Computed values

Compound	Symmetry	Functional	Remark	Result
C14H24N2O16S2	P-1	r²SCAN+rVV10	-	magnitude of the S quadrupole coupling constant 3.05 MHz; highest zero-field quadrupole resonance frequency of the S nuclei 1.63 MHz
α-cadmium phosphide	P42/nmc	r²SCAN	-	dNN(Cd–P) 2.52 Å
Lu2RuIr	Fm-3m	r²SCAN	doubtful: differences from other cells or methods may come from unequal k-meshes, smearings or other settings	modulus of rigidity (Hill average) 71.81 GPa; isotropic Young's modulus in the Voigt–Reuss–Hill (VRH) scheme 185.7 GPa; elastic constant C11 256.4 GPa; elastic constant C12 96.11 GPa; elastic constant C44 66.74 GPa
C20H14F4O4	P-1	r²SCAN+rVV10	-	effective mass of holes at 14° to the a-axis 2.6 m0; hole effective mass mh* at 17° from [010] 5.0 m0